{"formula": "As14Ba3", "sg": "P21/c", "xc": "r²SCAN+rVV10", "E_hull [meV/atom]": 0.0, "cohesive energy [eV per atom]": 3.48, "crystallographic density Dx [g cm⁻³]": 5.12}
{"formula": "MgO12P3TiV", "sg": "Cc", "xc": "r²SCAN+U", "E_hull [meV/atom]": 9, "crystallographic density Dx [g cm⁻³]": 3.13}
{"formula": "As2CsPa", "sg": "R-3m", "xc": "r²SCAN+rVV10", "E_hull [meV/atom]": 0.0, "cohesive energy [eV per atom]": 4.43, "crystallographic density Dx [g cm⁻³]": 6.51, "E_form (SOC) [eV per atom]": -1.007}
{"formula": "CsFe2KS4", "sg": "C2", "xc": "r²SCAN+rVV10", "E_hull [meV/atom]": 14, "cohesive energy [eV per atom]": 4.03, "crystallographic density Dx [g cm⁻³]": 3.20}
{"formula": "Ag2GeO4", "sg": "Fddd", "xc": "r2SCAN meta-GGA", "E_hull [meV/atom]": 75, "cohesive energy [eV per atom]": 3.79, "crystallographic density Dx [g cm⁻³]": 6.45}
{"formula": "O8Ra2V3Y", "sg": "Cmmm", "xc": "r²SCAN+U", "E_hull [meV/atom]": 77, "crystallographic density Dx [g cm⁻³]": 7.25, "E_form (SOC) [eV per atom]": -2.855}
{"formula": "EuBiV2O8", "sg": "I-4m2", "xc": "r2SCAN meta-GGA", "E_hull [meV/atom]": 2, "cohesive energy [eV per atom]": 5.59, "crystallographic density Dx [g cm⁻³]": 5.78, "E_form (SOC) [eV per atom]": -2.504}
{"formula": "La2MgO4", "sg": "Cmce", "xc": "r2SCAN meta-GGA", "E_hull [meV/atom]": 35, "cohesive energy [eV per atom]": 6.44, "crystallographic density Dx [g cm⁻³]": 6.32}
{"formula": "Ag2GeTe4Zn", "sg": "I-4", "xc": "r²SCAN+rVV10", "E_hull [meV/atom]": 0.0, "cohesive energy [eV per atom]": 2.94, "crystallographic density Dx [g cm⁻³]": 5.99, "E_form (SOC) [eV per atom]": -0.177}
{"formula": "Ba4InIrO8", "sg": "Cmmm", "xc": "r2SCAN meta-GGA", "E_hull [meV/atom]": 0.0, "cohesive energy [eV per atom]": 5.22, "crystallographic density Dx [g cm⁻³]": 7.13, "E_form (SOC) [eV per atom]": -2.346}
{"formula": "C10H4N4S4", "sg": "P21/c", "xc": "r²SCAN+rVV10", "E_hull [meV/atom]": 258, "cohesive energy [eV per atom]": 5.21, "crystallographic density Dx [g cm⁻³]": 1.84}
{"formula": "BaI8TcTl2", "sg": "P-1", "xc": "r²SCAN+rVV10", "E_hull [meV/atom]": 51, "cohesive energy [eV per atom]": 2.91, "crystallographic density Dx [g cm⁻³]": 5.67, "E_form (SOC) [eV per atom]": -0.772}